Formula & Space group & Functional & Relative contribution of polar optical phonons to electron scattering in the pure crystal at 600 K [%] & n-type power factor anisotropy at 600 K (AMSET, best-axis peak over worst-axis value at the same doping) & AMSET-calculated best-axis power factor (PF) at 600 K, maximized over electron concentration [μW/(cm K²)] & σ (AMSET, ne = 10¹⁹ cm⁻³, T = 600 K) [S/cm] & AMSET-calculated mobility at 600 K for an electron concentration of 10¹⁹ cm⁻³ [cm² V⁻¹ s⁻¹] \\
\hline
tetragonal AgMg2InTe4 & I-42m & AMSET without the carriers' screening of phonons (r2SCAN's bands fitted to HSE06's, with spin-orbit coupling) & 95 & 1.5 & 5.6 & 138 & 86 \\